Calculated properties

When positive charge carriers (holes) in tetragonal AgMgInF6 [No. 102] is calculated with r2SCAN + SOC (remark: The holes are so heavy that they may hop rather than move in bands, which the calculation assumes), the thermopower at 600 K for a doping level of 1e+18 cm⁻³ is 834 uV/K, the thermopower at 600 K for a doping level of 1e+19 cm⁻³ is 635 uV/K, the thermopower at 600 K for a doping level of 1e+20 cm⁻³ is 436 uV/K and the thermopower at 600 K for a doping level of 1e+21 cm⁻³ is 234 uV/K.
When holes in BaAl4O7 [C2/c] is calculated with r2SCAN + SOC, the thermopower at 600 K for a doping level of 1e+18 cm⁻³ is 712 uV/K, the thermopower at 600 K for a doping level of 1e+19 cm⁻³ is 513 uV/K, the thermopower at 600 K for a doping level of 1e+20 cm⁻³ is 313 uV/K and the thermopower at 600 K for a doping level of 1e+21 cm⁻³ is 100 uV/K.
When positive charge carriers (holes) in tetragonal BaAgSeF [No. 129] is calculated with r2SCAN + SOC, the thermopower at 600 K for a doping level of 1e+18 cm⁻³ is 629 uV/K, the thermopower at 600 K for a doping level of 1e+19 cm⁻³ is 431 uV/K, the thermopower at 600 K for a doping level of 1e+20 cm⁻³ is 241 uV/K and the thermopower at 600 K for a doping level of 1e+21 cm⁻³ is 94 uV/K.
When conduction-band electrons in tetragonal Ga2SiTe [No. 122] is calculated with r2SCAN + SOC (remark: The undoped crystal's own electrons and holes change the coefficient by 10 μV/K or more up to 10¹⁸ per cm³ at 900 K, and the second set's often at heavier doping and lower temperature too. Those values hang on the gap, and on giving electrons and holes the same relaxation time. r2SCAN usually makes a gap too narrow. HSE06 gives these bands a gap of 1.28 eV), the thermopower at 600 K for a doping level of 1e+18 cm⁻³ is -644 uV/K, the thermopower at 600 K for a doping level of 1e+19 cm⁻³ is -446 uV/K, the thermopower at 600 K for a doping level of 1e+20 cm⁻³ is -254 uV/K and the thermopower at 600 K for a doping level of 1e+21 cm⁻³ is -100 uV/K.
We ran HSE06 + SOC on conduction-band electrons in tetragonal AgCu2TaSe4 [No. 111] and found that its thermopower at 600 K for a doping level of 1e+18 cm⁻³ is -651 uV/K, its thermopower at 600 K for a doping level of 1e+19 cm⁻³ is -454 uV/K, its thermopower at 600 K for a doping level of 1e+20 cm⁻³ is -267 uV/K and its thermopower at 600 K for a doping level of 1e+21 cm⁻³ is -115 uV/K.
When conduction-band electrons in cubic CdZn3Te4 [No. 215] is calculated with HSE06 + SOC, the thermopower at 600 K for a doping level of 1e+18 cm⁻³ is -313 uV/K, the thermopower at 600 K for a doping level of 1e+19 cm⁻³ is -138 uV/K and the thermopower at 600 K for a doping level of 1e+20 cm⁻³ is -58 uV/K.
We ran HSE06 + SOC on positive charge carriers (holes) in orthorhombic Y2P4O13 [No. 20] and found that its thermopower at 600 K for a doping level of 1e+18 cm⁻³ is 751 uV/K, its thermopower at 600 K for a doping level of 1e+19 cm⁻³ is 553 uV/K, its thermopower at 600 K for a doping level of 1e+20 cm⁻³ is 354 uV/K and its thermopower at 600 K for a doping level of 1e+21 cm⁻³ is 154 uV/K.
When electrons in Cs2AgNbS4 [Fddd] is calculated with r2SCAN + SOC, the thermopower at 600 K for a doping level of 1e+18 cm⁻³ is -761 uV/K, the thermopower at 600 K for a doping level of 1e+19 cm⁻³ is -562 uV/K, the thermopower at 600 K for a doping level of 1e+20 cm⁻³ is -364 uV/K and the thermopower at 600 K for a doping level of 1e+21 cm⁻³ is -171 uV/K.
We ran HSE06 + SOC on electrons in Zn3BeSe4 [P-43m] and found that its thermopower at 600 K for a doping level of 1e+18 cm⁻³ is -353 uV/K, its thermopower at 600 K for a doping level of 1e+19 cm⁻³ is -169 uV/K and its thermopower at 600 K for a doping level of 1e+20 cm⁻³ is -51 uV/K.
We ran r2SCAN + SOC on electrons in C5H8LiNO4 [P1] (remark: The electrons are so heavy that they may hop rather than move in bands, which the calculation assumes) and found that its thermopower at 600 K for a doping level of 1e+18 cm⁻³ is -755 uV/K, its thermopower at 600 K for a doping level of 1e+19 cm⁻³ is -556 uV/K, its thermopower at 600 K for a doping level of 1e+20 cm⁻³ is -358 uV/K and its thermopower at 600 K for a doping level of 1e+21 cm⁻³ is -160 uV/K.
We ran HSE06 + SOC on positive charge carriers (holes) in orthorhombic BiGaS3 [No. 40] and found that its thermopower at 600 K for a doping level of 1e+18 cm⁻³ is 707 uV/K, its thermopower at 600 K for a doping level of 1e+19 cm⁻³ is 509 uV/K, its thermopower at 600 K for a doping level of 1e+20 cm⁻³ is 313 uV/K and its thermopower at 600 K for a doping level of 1e+21 cm⁻³ is 128 uV/K.
When conduction-band electrons in rhombohedral LiSr3NbO6 [No. 167] is calculated with r2SCAN + SOC, the thermopower at 600 K for a doping level of 1e+18 cm⁻³ is -747 uV/K, the thermopower at 600 K for a doping level of 1e+19 cm⁻³ is -548 uV/K, the thermopower at 600 K for a doping level of 1e+20 cm⁻³ is -351 uV/K and the thermopower at 600 K for a doping level of 1e+21 cm⁻³ is -156 uV/K.